Simulation summary

formula & symmetry & system & method & calculated band gap E_g [eV] \\
\hline
ordered Ba0.5Ca0.5I2 & Cmmm & - & HSE06 & 4.27 \\
Na2MnCl5 & Cmcm & - & HSE06 & 2.39 \\
AlMoNbW & P4mm & same cell size and shape as TiNbMoAl & HSE06 & 0.00 \\
BiLaO3 & P21/m & - & HSE06 & 4.02 \\